compound; symmetry; method; molar heat capacity at constant volume at 298 K (harmonic, r²SCAN) [J/(mol K)]
tetragonal ScTaGe; P4/nmm, tetragonal; r²SCAN, harmonic, at constant volume; 70.2
Fe4Be21B3; R-3m; r²SCAN, harmonic, at constant volume; 445
orthorhombic La5Sb4Te; Immm, orthorhombic; r²SCAN+rVV10, harmonic, at constant volume; 244
Ag2CdGeTe2Se2; C2; r²SCAN+rVV10, harmonic, at constant volume; 192.8
Sc5N4; C2/m; r²SCAN, harmonic, at constant volume; 173.7
rhombohedral LiO2; R-3m, rhombohedral; r²SCAN, harmonic, at constant volume; 57.6
tetragonal ThTc2Si2; I4/mmm, tetragonal; r²SCAN, harmonic, at constant volume; 111.5
rhombohedral ordered BeSe0.8S0.2; R3m, rhombohedral; r²SCAN+rVV10, harmonic, at constant volume; 38.6